Calculated properties

| Formula | Space group | System | Method | Remark | Result |
|---|---|---|---|---|---|
| chalcopyrite copper aluminium diselenide | - | Cr incorporated on the Cu sublattice (CrCu) | HSE06 hybrid DFT | - | (+/0) defect level above the top of the valence band 0.79 eV; (+/0) defect level below the bottom of the conduction band 1.49 eV |
| DySe2Tl | R-3m | Mg incorporated on the Dy sublattice (MgDy) | HSE06 hybrid DFT | 4f levels left out | (0/−) defect level above the top of the valence band 0.00 eV; (0/−) defect level below the bottom of the conduction band 1.70 eV |
| O6SbScTi | P-31c | Sc vacancy (VSc) | HSE06 hybrid DFT | further charges may be stable | (2+/+) defect level above the top of the valence band 1.11 eV; (2+/+) defect level below the bottom of the conduction band 3.33 eV; (+/3−) defect level above the top of the valence band 1.32 eV; (+/3−) defect level below the bottom of the conduction band 3.11 eV |
| ordered In0.125Ga0.875N | Cm | H in an interstitial position (H_i) | r²SCAN with HSE06 band edges | - | (+/−) defect level above the top of the valence band 2.52 eV; (+/−) defect level below the bottom of the conduction band 0.17 eV |